DFT results

triclinic MnTaO3F (P-1, no. 2) by r2SCAN+U and HSE06 => high-frequency dielectric constant 3.54, ε_ion 14.0, refractive index 1.88, linear birefringence 0.113, below-bandgap Fresnel reflectance 0.094, αel 8.49 Å³ per formula unit
tetragonal intermetallic La3Ag (P4/mmm, no. 123) by r²SCAN => worst-axis ρ0λ 13.0 ×10⁻¹⁶ Ω m², degree of spin polarization of the current 1 %
Ta (110) [Im-3m] deposited on Zr3N4 (101) [Pnma] by r2SCAN+rVV10 => minimum distance across the interface d_min 2.07 Å, interface dipole barrier 1.82 eV
orthorhombic intermetallic Sr3Zn3Al8 (Immm, no. 71) by r²SCAN => distance between the nearest zinc and aluminum atoms 2.60 Å, shortest Al–Al bond length 2.72 Å, distance between the nearest strontium and aluminum atoms 3.26 Å